Simulation summary

compound  symmetry  method  result
AuAgIn₄  P4/mmm  MACE-MPA-0 (machine-learned potential)  conventional cell volume 150.8 Å³; number of atoms in the cell 6
TiRhCu₂  P4/nmm  MACE-MPA-0 (machine-learned potential)  unit cell volume 110.1 Å³; number of atoms in the cell 8
CsCl-type LaHg  Pm-3m  DFT-PBE  cell volume V 60.07 Å³; number of atoms in the cell 2
BaPaN₂  Fd-3m  r2SCAN+rVV10  conventional cell volume 1131 Å³; number of formula units Z 16